3C-SiC (#216) was studied in PBEsol, where its crystal density equals 3.22 g/cm3. When it is measured, the density is 3.22 g/cm³ (3C, 300 K).